First-principles data

Within DD-RSH-CAM, Ti(i) in monoclinic O2Zr is found to have an ε(4+/3+) − E_v of 3.02 eV, an E_c − ε(4+/3+) of 3.25 eV, an ε(3+/2+) − E_v of 3.92 eV, an E_c − ε(3+/2+) of 2.35 eV, an ε(2+/+) − E_v of 4.78 eV and an E_c − ε(2+/+) of 1.49 eV.
Within r2SCAN shifted to the HSE06 gap, CsDyMo2O8 (No. 13) (remark: 4f levels left out) is found to have a direct optical absorption onset E_onset at 1 μm⁻¹ of 5.27 eV, a calculated optical absorption onset relative to E_g of 0.26 eV, a direct optical absorption onset E_onset at 10 μm⁻¹ of 5.46 eV, an absorption coefficient at 589 nm from direct transitions of 0.00 per μm and an ideal solar cell efficiency η (thickness L = 0.5 μm, direct absorption) of 0.0 %.
AlO8RbSe2 (No. 164) was studied in r2SCAN, where its formation energy per atom equals -1.44 eV per atom.
CuHfNi (No. 65) was studied in r2SCAN, where its Hf-5d N(E_F) per eV per Hf atom equals 0.44, its Ni-3d N(E_F) per eV per Ni atom equals 0.22 and its Cu-3d N(E_F) per eV per Cu atom equals 0.049.
Within r2SCAN, InPd3Zn2 (No. 123) is found to have a formation energy per atom of -0.57 eV per atom.
Within r2SCAN with HSE06 band edges, As(Si) in chalcopyrite As2CdSi (No. 122) is found to have a spectral width of the emission at room temperature (h⁺ capture, initial q = 0) of 0.21 eV.
MoNNb (No. 129) (biaxially strained by -1% in the (001) plane) was studied in MACE-MPA-0 (machine-learned potential), where its min. optical phonon freq. at Γ (imag. as negative) equals 96.38 cm⁻¹.
NbO4Sr2 (No. 139) was studied in r2SCAN, where its net magnetic moment μ equals 0.00 μB/atom.
Free carriers (electrons) in Cu2HgS3SnTe (No. 8) was studied in r2SCAN with spin–orbit coupling (remark: The undoped crystal's own electrons and holes change the coefficient by 10 μV/K or more up to 10¹⁸ per cm³ at 300 K, up to 10¹⁹ at 600 K and up to 10²⁰ at 900 K, and the second set's often at heavier doping and lower temperature too. Those values hang on the gap, and on giving electrons and holes the same relaxation time. r2SCAN usually makes a gap too narrow. HSE06 gives these bands a gap of 0.51 eV), where its max. power factor/τ (T = 300 K) equals 2.2 ×10¹⁰ W/(m K² s), its max. power factor/τ (T = 600 K) equals 8.2 ×10¹⁰ W/(m K² s) and its max. power factor/τ (T = 900 K) equals 18 ×10¹⁰ W/(m K² s).
Te(Al) in chalcopyrite AlCuTe2 was studied in HSE06, where its ε(+/0) − E_v equals 0.46 eV, its E_c − ε(+/0) equals 1.80 eV, its ε(0/-) − E_v equals 0.87 eV, its E_c − ε(0/-) equals 1.39 eV, its ε(-/2-) − E_v equals 1.48 eV and its E_c − ε(-/2-) equals 0.78 eV.
Au3Ni on amorphous HfO2 was studied in r2SCAN (remark: a learned potential made the glass; this method failed a lab check: effective work function on HfO₂), where its effective work function (EWF) equals 4.68 eV.
Within r2SCAN, the (112) surface of Mn3Co (Immm) (ending in Mn3Co over Mn3Co) is found to have a vacuum work function of 4.61 eV.
Within r2SCAN with HSE06 band edges, Ca(i) in Ca2O4Sn (No. 55) (remark: further charges may be stable) is found to have a zero-phonon energy for hole capture at a centre of charge 0 of 3.02 eV, a Franck–Condon shift for hole capture at charge 0 of 0.99 eV, an average phonon energy for hole capture in charge state 0 of 60 meV, a lower bound on the electron–phonon coupling strength (Huang–Rhys S) for hole capture at defect charge 0 of 16.6, a crossing-point barrier for nonradiative multiphonon hole capture by the center in charge state 0 of 1.04 eV and an emission peak energy for radiative hole capture in charge state 0 of 2.03 eV.
O7RuV2 (No. 63) was studied in r2SCAN+rVV10, where its cell volume per atom equals 13.7 Å^3/atom.
Free holes in S2TeZn3 (No. 9) was studied in HSE06 with spin–orbit coupling, where its (S²σ/τ)_max at room temperature subject to abs(S) ≥ 100 μV/K equals 6.5 ×10¹⁰ W/(m K² s).
Within PBEsol, Bi2O7Si2 (No. 12) (pressurized to 12 GPa) is found to have a calculated direct gap E_g,dir of 2.845 eV.
Within r2SCAN, Ag3AuY4 (No. 123) is found to have a σ_abs/V for a small spherical nanoparticle in water at λ = 400–700 nm of 34 μm²/μm³ and a σ_abs/V for a small spherical nanoparticle in water at λ = 700–1350 nm of 7.0 μm²/μm³.
The (100) surface of BaCuCrAs2 (I-4m2) (4.1 Å film) was studied in HISS (remark: doubtful: it includes the strain energy of another functional's geometry), where its surface energy equals 0.65 J m⁻².
Within HSE06, the (100) surface of CaGeMg (No. 62) (11.1 Å slab) is found to have a calculated direct gap E_g,dir of 0.415 eV.
Within HSE06, CuF6Li3 (No. 148) is found to have a calculated lowest direct bandgap of 4.11 eV.
Within DD-RSH-CAM, Zn(Tb) in CsSe3TbZn (No. 63) (remark: 4f levels left out) is found to have an ε(+/-) − E_v of 1.12 eV and an E_c − ε(+/-) of 2.46 eV.
Within r2SCAN, B24ScZr (No. 166) is found to have a mean Sc Bader volume of 9.7 Å^3, a mean Zr Bader volume of 11.9 Å^3 and a mean B Bader volume of 7.5 Å^3.
As3Mg2PSi2 (No. 5) was studied in r2SCAN (remark: without LO-TO splitting), where its highest optical phonon frequency at Γ equals 452 cm⁻¹.
MgTiO2F2 (Pc) was studied in r2SCANh (remark: without LO-TO splitting), where its highest optical phonon frequency at Γ equals 846 cm⁻¹.
Within r2SCAN+U+rVV10, Cl6ScTlV (No. 163) is found to have a formation energy per atom of -1.87 eV per atom.
Within r2SCAN+rVV10, F9MnSb (No. 147) is found to have a cell volume per atom of 12.5 Å^3/atom.
Al2IrV (No. 123) was studied in r2SCAN, where its D_calc equals 8.862 g cm⁻³, its mean NN distance equals 2.676 Å, its a-axis length equals 3.893 Å, its c equals 3.674 Å and its mean bond length between the Ir site and its 12 nearest neighbours equals 2.702 Å.
Ba7Sn(BO3)6 (R-3) was studied in r2SCAN, where its stiffness coefficient c15 equals 2.9 GPa.
Fm-3m Li2O(111) on Fd-3m Si(111), fit 2 was studied in r2SCAN+rVV10 with HSE06 band edges, where its valence band offset of the film with respect to the substrate equals -3.48 eV and its conduction band offset of the film with respect to the substrate equals 2.08 eV.
Sr4MoO6 (C2/c) was studied in r2SCAN+U, where its Sr phonon band center equals 142 cm⁻¹, its Mo phonon band center equals 243 cm⁻¹ and its O phonon band center equals 358 cm⁻¹.
Within r2SCAN, L12 Pt3Ga (Pm-3m) is found to have a shear modulus μ of 87 GPa and a Young's modulus of 232 GPa.
Within PBEsol, β-Cl4Th is found to have a calculated E_gap of 3.72 eV.